formula & space group & theory & remark & net magnetic moment [μB per formula unit] \\
\hline
L12 FePt3 & Pm-3m & LDA & not the ground state & 4.07 \\
Mn4CsSbS3 & Cmcm & HSE06 & - & 0.00 \\
Cs3Fe4P4O16 & Pm & r2SCAN & the magnetic order is undecided & 8.29 \\
LiBa4Cu3O6 & Im-3m & r2SCAN & - & 0.00 \\
CoZn3Se4 & Pmc2_1 & r2SCAN & - & 0.00 \\
Y2Ba3F12 & P4/mbm & r2SCAN & - & 0.00 \\
Cs4Al2O6 & P2/m & r2SCAN & - & 0.00 \\
FrTh2As3 & P-3m1 & r2SCAN+rVV10 & - & 0.00 \\
VFrTe2 & C2/c & r2SCAN+rVV10 & - & 2.0 \\
CrVSe4 & P2/m & BEEF-vdW & other calculations of this phase find no net moment & 3.20 \\
Bi2LaO4Cl & P4/mmm & HSE06 & - & 0.00 \\
Rh4Ga4Cu6YLaO24 & P2/m & r2SCAN & - & 0.00 \\
VNi2LiO4 & Cmmm & r2SCAN+U & - & 2.0 \\
TiSr2H6 & P-3m1 & PBE & - & 0.00 \\
Al2CuCo3 & P4mm & HSE06 & doubtful: it relaxed to a cell whose proportions differ from the given one's by over 8%; another spin order may be lower & 5.20 \\
FeTe & P6_3/mmc & rev-vdW-DF2 & other calculations of this phase find no net moment & 2.24 \\